DFT results

Calculations on the W-Au-Pd compound W2AuPd3 (space group Pmm2, #25) (+1.6% uniaxial strain along [001]) with DFT (PBEsol) yield a min. optical phonon freq. at Γ (imag. as negative) of 73.17 cm⁻¹. With hybrid DFT (HSE06), we obtain for silver hafnium oxide (Ag2HfO3) (space group R3c, #161) a theoretical direct band gap of 2.59 eV. With DFT (r2SCAN), we obtain for the Ba-Ga-Sn compound BaGaSn3 (space group I4mm, #107) a reflectivity (450 nm) of 66 %, a reflectivity (550 nm) of 61 %, a reflectivity (633 nm) of 60 % and a reflectivity (650 nm) of 60 %. With DFT (r2SCAN), we obtain for Mn4ZnGeN2 (space group P-6m2, #187) a mean Bader atomic volume of manganese of 10.4 Å^3, a mean Bader atomic volume of zinc of 16.9 Å^3, a mean Bader atomic volume of germanium of 18.2 Å^3 and a mean Bader atomic volume of nitrogen of 10.5 Å^3. Calculations on CaY3 (space group P-6m2) with DFT (r2SCAN) yield an unscreened free-carrier plasma energy ħω_p of 1.77 eV, a lowest bare plasma energy over all polarisations of 0.92 eV, a lowest plasmon frequency of 11.04 eV, a plasmonic FOM (−Re ε/Im ε) at 633 nm of 0.16, a solar absorptance α_s (opaque) of 45 % and a luminous transmittance of a 10 nm thick film of 27 %. Calculations on hafnium aluminum silicide (HfAlSi) (space group Cmcm, #63) with DFT (r2SCAN) yield a mean Bader atomic volume of hafnium of 14.8 Å^3, a mean Bader atomic volume of aluminum of 16.7 Å^3 and a mean Bader atomic volume of silicon of 19.2 Å^3. With DFT (r2SCAN), we obtain for CdBeSe2 (space group Pna21) (at 300 K) a single-grain lattice thermal conductivity κ_l (a axis, 100 nm grain) of 2.2 W m⁻¹ K⁻¹, a lattice thermal conductivity along the b axis within a single 100 nm grain of 2.9 W m⁻¹ K⁻¹ and a c-axis κ_ph within one 100 nm crystallite of 2.6 W m⁻¹ K⁻¹. Calculations on the Rh-Cu-In compound Rh3Cu2In (space group P4/mmm, #123) with DFT (PBEsol) yield an ω_p ∥ c of 4.705 eV, a ρ × λ (directional average) of 9.111 10⁻¹⁶ Ω m², a basal-plane ρλ of 8.677 10⁻¹⁶ Ω m², a ρλ along the c-axis of 10.12 10⁻¹⁶ Ω m² and a Poisson's ratio from the Hill-averaged bulk and shear moduli of 0.350.